DFT results

Crystal, Symmetry, Functional, Computed bandgap energy [eV]
Ti6CrFe5N2, "R-3m, no. 166", r2SCAN, 0.00
ScMgRhAu, F-43m, r2SCAN, 0.00